Simulation summary

When IrLuSi [Pnma, No. 62] (wavelength: 633, thickness: 10) is calculated with GGA-PBE, the chroma √(a*² + b*²) is 4, the flat-surface solar absorptance is 52 %, the daylight transmittance at a film thickness of 10 nm is 26 %, the width of the hyperbolic energy window is 0.00 eV and the polarised reflectance contrast ΔR at 633 nm is 3 points.

We ran r²SCAN on Nb2BTe2 [P-3m1, No. 164] (wavelength: 633, thickness: 10) and found that its chroma √(a*² + b*²) is 7, its flat-surface solar absorptance is 55 %, its daylight transmittance at a film thickness of 10 nm is 28 %, its width of the hyperbolic energy window is 0.00 eV and its polarised reflectance contrast ΔR at 633 nm is 4 points.

We ran r²SCAN on Pd2V [Immm, No. 71] and found that its chroma √(a*² + b*²) is 2, its color coordinate L* is 83, its CIE a* is -2, its b* is -1, its minimum plasma frequency over polarization directions is 3.23 eV and its flat-surface solar absorptance is 37 %.

We ran GGA-PBEsol on Y3Al2 [P4/mbm] (wavelength: 633, thickness: 10) and found that its chroma √(a*² + b*²) is 5, its flat-surface solar absorptance is 46 %, its daylight transmittance at a film thickness of 10 nm is 41 %, its width of the hyperbolic energy window is 0.00 eV, its polarised reflectance contrast ΔR at 633 nm is 4 points and its ⟨σ_abs⟩/V over the 400–700 nm band for a small sphere in H₂O is 22.3 μm² per μm³.

We ran GGA-PBEsol on In2CdPd2 [P-3m1, No. 164] (wavelength: 633, thickness: 10) and found that its chroma √(a*² + b*²) is 5, its flat-surface solar absorptance is 34 %, its light transmittance τ_v for a 10-nm-thick layer is 31 % and its width of the hyperbolic energy window is 0.00 eV.

When ThTe [Pm-3m] (wavelength: 633, thickness: 10) is calculated with r2SCAN+rVV10, the chroma √(a*² + b*²) is 14, the flat-surface solar absorptance is 50 %, the daylight transmittance at a film thickness of 10 nm is 45 %, the width of the hyperbolic energy window is 0.00 eV and the polarised reflectance contrast ΔR at 633 nm is 0 points.

We ran GGA-PBEsol on ThKSe4 [Cmmm, No. 65] (wavelength: 633, thickness: 10) and found that its chroma √(a*² + b*²) is 10, its flat-surface solar absorptance is 58 %, its daylight transmittance at a film thickness of 10 nm is 87 %, its width of the hyperbolic energy window is 2.36 eV and its polarised reflectance contrast ΔR at 633 nm is 72 points.

When Mg5B [P6/mmm, No. 191] (wavelength: 250, thickness: 10) is calculated with GGA-PBE, the chroma √(a*² + b*²) is 2, the flat-surface solar absorptance is 19 %, the daylight transmittance at a film thickness of 10 nm is 29 %, the width of the hyperbolic energy window is 0.00 eV and the polarised reflectance contrast ΔR at 250 nm is 1 points.